Computed values

La2V5Sb3 in P4mm, No. 99 by r²SCAN+rVV10 -> energy of formation -0.36 eV/atom
Ir4Zn3Si in I4/mmm by HSE06 hybrid DFT -> bulk modulus 248 GPa
cobalt monoboride (110) surface in I41/amd, No. 141, 4.1 Å film by HSE06 hybrid DFT -> density of states within about 0.2 eV of the Fermi level 0.185 states/eV per atom
a-Si0.57Y0.23Ge0.2O1.89 by r²SCAN+rVV10 (remark: a learned potential made the glass) -> density 3.295 g/cm³, Young's modulus 68.1 GPa, mean coordination of the cations 4.51, mean bond length 1.863 Å, formation energy -2.89 eV/atom
EuCdGeS4 in Ama2, No. 40 by r²SCAN0 -> energy of formation -1.22 eV/atom
CaH2S2 in P-3m1 by DFT-LDA -> calculated smallest direct gap 3.647 eV
AgGaCr4S8 in F-43m, at 300 K by r2SCAN meta-GGA -> cubic forces at classical thermal displacements percent of harmonic 17, four phonon percent of heat carrying phonons scattering 7, tunnelling percent of conductivity 2
N2S3O2 in C2/c, No. 15 by r²SCAN+rVV10 -> electron density of states mass 6.0 m_e, effective density of conduction states at 300 K 3.7e+20 per cm³, distance to the next conduction band 0.36 eV, hole mass 1.7 m_e, hole density of states mass 1.8 m_e, effective density of valence states at 300 K 6.1e+19 per cm³
NaSr3Sb2H in Immm, No. 71 by r²SCAN+rVV10 -> calculated band gap 1.21 eV
In4As2NP in Cm, +3% uniaxial strain along [001] by r2SCAN meta-GGA -> longest distance from As to its first shell of neighbours 2.739 Å, mean transverse strain -0.865 %
Cs2UO2(NO3)4 (100) surface in P21/c, No. 14 by r²SCAN+rVV10 -> surface energy 0.23 J/m2
Cs4U3Mo3O20 in P1 by HSE06 hybrid DFT -> calculated band gap 4.19 eV
a-Cu0.68Ti0.24N0.08 by r2SCAN meta-GGA (remark: a learned potential made the glass) -> density 7.382 g/cm³, formation energy -0.199 eV/atom
In5AlP4As2 in P3m1, No. 156, +0.8% biaxial strain in the (0001) plane by evGW0@r²SCAN -> calculated band gap 1.23 eV
Sc4HfN4 in I4/m, No. 87 by r2SCAN meta-GGA -> plasma frequency 3.37 eV, rms Fermi velocity 4.70 ×10⁵ m/s, resistivity times mean free path 21.7 ×10⁻¹⁶ Ω m², lowest plasma frequency 2.69 eV, highest plasma frequency 3.66 eV, resistivity times mean free path along best axis 19.8 ×10⁻¹⁶ Ω m²
IrPdSi2 in Pmn21, No. 31 by r2SCAN meta-GGA -> volume 14.5 Å³/atom
Na2AgCaF6 in P1 by HSE06 hybrid DFT -> calculated band gap 2.87 eV
ZrTa2Mn3 in P4/mmm, No. 123 by r2SCAN meta-GGA -> site moments (Zr) -0.08 μB, site moments (Ta) -0.09 μB
Ni3Zn3Al in R-3m, No. 166 by HISS -> calculated band gap 0.00 eV
SnSbF5 in Cc, No. 9 by r2SCAN meta-GGA -> elastic constant (C11) 38.9 GPa, elastic constant (C12) 4.7 GPa, elastic constant (C13) 12.3 GPa, elastic constant (C22) 25.8 GPa, elastic constant (C23) 8.0 GPa, elastic constant (C33) 34.2 GPa
CaZnTa2N2O4 in I-42m, No. 121 by DFT (PBEsol) -> energy of mixing from CaTaNO2 and ZnTaNO2 in the I4/mcm structure -5.006 meV/atom
La2MgAu4Sn in P-3m1, No. 164 by r2SCAN meta-GGA -> energy of formation -0.79 eV/atom
Fe2(S2)(SO4)2·22H2O in P-1, No. 2 by r²SCAN+rVV10 -> shear modulus 9 GPa, Young's modulus 24 GPa
WMo3Se4Te4 in P3m1, No. 156, +2.25% shear strain between [1-100] and [11-20] by rVV10 -> lowest optical phonon at the zone centre (negative if imaginary) 14.79 cm⁻¹
Pr7Pt3 in P63mc by r2SCAN meta-GGA -> plasma energy 1.8 eV, root mean square Fermi speed 0.21 ×10⁶ m/s, states of both spins at Fermi level 0.87 per eV per atom, electron phonon coupling lambda 0.64, transport electron phonon coupling 0.64, phonon energy below which half of the transport coupling lies 7.6 meV
Ba2InRuO6 in P-3m1 by r2SCAN meta-GGA -> energy above hull 29 meV/atom, cohesive energy 5.17 eV/atom, density 6.77 g/cm³
Ca2Sn4Se5S in Cmmm, No. 65 by DFT (PBEsol) -> volume 25.7 Å³/atom
La2ScGaO6 in C2/m by G0W0+BSE -> refractive index at 589 nm with excitons 2.204
Al2CS in P-4m2, No. 115, substitutional Er on the Al site (Er(Al)) by r²SCAN with HSE06 band edges -> zero phonon line (hole capture at charge 0) 0.71 eV, relaxation energy (hole capture at charge 0) 0.39 eV, mean phonon energy (hole capture at charge 0) 40 meV, lower bound on the Huang Rhys factor (hole capture at charge 0) 9.7, classical barrier to nonradiative capture (hole capture at charge 0) 0.06 eV
cubic magnesium germanide, substitutional N on the Ge site (N(Ge)), in the growth that favours it most by r²SCAN with HSE06 band edges -> formation energy with Fermi level at valence band top (charge +1) 2.22 eV, formation energy with Fermi level at valence band top (charge 0) 2.62 eV
Cs2Ag2PaTe4 in C2/m by r²SCAN+rVV10 -> energy above hull 0.0 meV/atom, cohesive energy 3.71 eV/atom, density 6.38 g/cm³, formation energy with spin-orbit coupling -0.951 eV/atom
Ba7Ta6O21 in C2/m, (001) surface, slab: large by RPBE -> adsorption energy of H by RPBE -0.27 eV